At the r2SCAN+rVV10 shifted to the HSE06 gap level, C10H18Al2N2O12 (C2) shows a refractive index at 589 nm at 35° to the c axis of 1.60, a refractive index along the b axis at 589 nm of 1.62 and a 589 nm refractive index along an indicatrix axis inclined at 12° to a of 1.63.
At the r2SCAN+rVV10 shifted to the HSE06 gap level, Br4 Cs1 Rb1 Tl2 (P2/m) shows a n(589 nm) for E ⊥ bc of 1.90, a refractive index along the b axis at 589 nm of 1.92 and a refractive index n in the crystallographic c direction at λ = 589 nm of 1.92.
According to r2SCAN+U shifted to the HSE06 gap, B2 Ge1 Ni1 O6 (R-3) has a refractive index at 589 nm (E ⊥ c) of 1.87 and a refractive index n in the crystallographic c direction at λ = 589 nm of 1.79.
According to r2SCAN+rVV10 shifted to the HSE06 gap, C6H13O3PSe (Cc) has a refractive index along the b axis at 589 nm of 1.63, a refractive index at 589 nm at 27° to the c axis of 1.65 and a 589 nm refractive index along an indicatrix axis inclined at 38° to a of 1.66.
At the r2SCAN+rVV10 shifted to the HSE06 gap level, Ac1 La1 Na2 Se4 (P2/m) shows a n(589 nm) for E ⊥ bc of 2.38, a refractive index along the b axis at 589 nm of 2.52 and a refractive index n in the crystallographic c direction at λ = 589 nm of 2.52.
According to r2SCAN+rVV10 shifted to the HSE06 gap, Al1 Sb2 Sr1 (C2/c) has a refractive index at 589 nm at 9° to the c axis of 3.78, a refractive index along the b axis at 589 nm of 4.04 and a n(589 nm) nearly ⊥ bc of 4.62.
At the r2SCAN+rVV10 shifted to the HSE06 gap level, Ag2 Cs2 S4 Th1 (C2/m) shows a refractive index at 589 nm approximately along c* of 2.33, a refractive index along the b axis at 589 nm of 2.45 and a 589 nm refractive index along an indicatrix axis inclined at 4° to a of 2.50.
At the r2SCAN+U+rVV10 shifted to the HSE06 gap level, Ag3 Cl7 Mo1 (Cm) shows a n(589 nm) for E ⊥ bc of 1.22, a refractive index along the b axis at 589 nm of 1.74 and a refractive index n in the crystallographic c direction at λ = 589 nm of 1.97.